At the r2SCAN meta-GGA level, CrGa in Pm-3m shows a cell volume (2 atoms) of 29.47 Å³.
According to HSE06 hybrid DFT, BaScAuS3 in P21/m has a cell volume of 277.7 Å³ and a number of atoms in the cell of 12.
According to PET-OMat-S+D3(BJ) (machine-learned potential), Ga5Al3Se8 in P3m1, No. 156 has a cell volume of 391.6 Å³ and a number of formula units Z of 1.
According to r2SCAN+rVV10, TeO2 in P212121 has a cell volume of 181.7 Å³, a number of formula units Z of 4 and a volume per atom of 15.14 Å³.
According to HSE06 hybrid DFT, Mg4P2Te in R-3m, No. 166 has a cell volume (hexagonal axes, 21 atoms) of 539.7 Å³.
According to DFT (PBEsol), B2 NiAl in Pm-3m has a cell volume of 23.63 Å³ and a number of formula units Z of 1.
According to PBE+D3(BJ), KLiI2 in P4/mmm, No. 123 has a cell volume of 142.8 Å³, a number of formula units Z of 1 and a volume per atom of 35.69 Å³.
At the r2SCAN+rVV10 level, CuNiS6 in P2/m, No. 10 shows a cell volume of 274.6 Å³ and a number of formula units Z of 2.
According to r2SCAN meta-GGA, SiGe in I-4m2 has a cell volume (12 atoms) of 257.0 Å³.
According to DFT (PBEsol), LaIrCuZn in R3m, No. 160 has a cell volume (hexagonal axes, Z = 3) of 231.1 Å³.
At the HSE12+SOC level, Mo2CSi in Pmm2, No. 25 shows a cell volume (Z = 1) of 50.12 Å³ and a volume per atom of 12.53 Å³.
According to DFT (PBEsol), Ruddlesden–Popper Sr4Cr3O10 (remark: not the ground state) has a cell volume of 396.6 Å³ and a number of atoms in the cell of 34.
According to PET-OMat-S (machine-learned potential), Y2Rh3Al in R-3m, No. 166 has a cell volume (hexagonal axes, 18 atoms) of 325.2 Å³ and a volume per atom of 18.06 Å³.
At the AM05 level, Cu3Ni in Pm-3m, No. 221 shows a cell volume of 43.70 Å³ and a number of atoms in the cell of 4.
According to PET-MAD-S 1.6 (machine-learned potential), Li4SrSe2I2 in P4/mmm, No. 123 has a cell volume of 254.3 Å³ and a number of atoms in the cell of 9.
According to DFT (PBEsol), Mn4P2O9 in Pnma has a cell volume of 761.6 Å³ and a number of atoms in the cell of 60.